Simulation summary

When Zn2MgSrO4 [No. 121] is calculated with r2SCAN, the hole effective mass m_h* in the (001) plane is 1.9 m_e and the m_h* (∥ c) is 4.7 m_e.
When Cu2NaRbF8 [No. 82] is calculated with r2SCAN, the hole effective mass m_h* in the (001) plane is 12 m_e and the m_h* (∥ c) is 40 m_e.
We ran r2SCAN on La2Mg3SiP6 [Pnma] and found that its m_h* (∥ c) is 0.75 m_e, its hole mass along the b-axis is 1.1 m_e and its hole effective mass along the a axis is 3.5 m_e.
When KSbCl6 [C2/c] is calculated with r2SCAN+rVV10, the hole effective mass along the a axis is 9.7 m_e, the hole mass along the b-axis is 11 m_e and the m_h* (∥ c) is 23 m_e.